First-principles data

When Pr2Mn3Cu9As7 (space group P-6) is calculated with r2SCAN (remark: 4f moments left out), the logarithmic derivative of the magnetic moment with respect to volume is 0.33 and the bulk modulus (K) is 102 GPa.